According to r2SCAN+rVV10, MgWMo2Se6 in P-1 has a unit cell volume of 813.2 Å³ and a number of formula units Z of 4.

According to PET-OMat-S (machine-learned potential), Zr4CuGa in I422 has a unit-cell volume (Z = 2) of 237.6 Å³ and a volume per atom of 19.80 Å³.

At the r2SCAN+rVV10 level, Au3IrOF4 in P1 shows a unit cell volume (27 atoms) of 375.3 Å³.

According to r2SCAN+D3(BJ)-ATM, NbWS2Te2 in Cm has a conventional cell volume of 547.9 Å³ and a number of formula units Z of 4.

According to DFT (r2SCAN), ScRh2Si2 in I4/mmm has a conventional cell volume of 153.9 Å³ and a number of formula units Z of 2.

According to vdW-DF-cx, cubic Laves phase HfNi2 has a volume of the conventional unit cell of 321.6 Å³ and a number of formula units Z of 8.

According to WC, NaIF in I4/mmm has a conventional cell volume of 277.6 Å³ and a number of formula units Z of 4.

At the DFT (PBEsol) level, HfTa3 in Cmmm shows a unit cell volume of 147.6 Å³ and a number of atoms in the cell of 8.